Computed values

compound	space group	method	formation energy [eV atom⁻¹]
K₃BiTa₂O₉	No. 164	DFT (r2SCAN)	-2.36